Calculations on monoclinic Na4GaI2Cl3 (space group #8) with PET-MAD-S 1.6 (machine-learned potential) yield a volume of the unit cell of 548.3 Å³ and a number of atoms in the cell of 20.
Calculations on tetragonal Nb2ReB2 (space group #127) with r²SCAN yield a unit cell volume of 120.0 Å³ and a number of formula units Z of 2.
Calculations on cubic Co9Al7 (space group #221) with r²SCAN yield a volume of the unit cell of 182.4 Å³ and a number of atoms in the cell of 16.
Calculations on U2Co3Ge (space group P63/mmc) with AM05 (remark: doubtful) yield a volume of the conventional unit cell (12 atoms) of 167.1 Å³.
With r²SCAN, we obtain for Mg2AgZn2Hg (space group C2/m) a conventional cell volume (12 atoms) of 218.2 Å³.
Calculations on hexagonal Cs6AgAuO2 (space group #187) with r2SCAN+D4 yield a volume of the unit cell (Z = 1) of 382.8 Å³.
With r2SCAN+U, we obtain for rhombohedral Ni4FeGeO8 (space group #160) a unit cell volume (hexagonal axes, Z = 3) of 425.0 Å³.
Calculations on orthorhombic Cs2PdSe2 (space group #55) with vdW-DF3-opt1 yield a cell volume V (10 atoms) of 313.1 Å³.
Calculations on hexagonal aluminium nitride (space group #187) with rev-vdW-DF2 yield a unit-cell volume (4 atoms) of 47.67 Å³.
With MACE-MPA-0 (machine-learned potential), we obtain for monoclinic BeZn3Te2S2 (space group #5) a volume of the conventional unit cell (Z = 2) of 365.8 Å³.
Calculations on bixbyite scandium sesquioxide with MACE-MPA-0 (machine-learned potential) yield a unit cell volume of 975.1 Å³ and a number of formula units Z of 16.
Calculations on monoclinic Sr3RhSn3 (space group #12) with r²SCAN yield a cell volume (Z = 4) of 850.6 Å³ and a volume per atom of 30.38 Å³.